Computed values

ZrTi2Pt2NiGe3 (space group Cm)
functional: HSE06
unit cell volume: 309.6 Å³
number of formula units Z: 2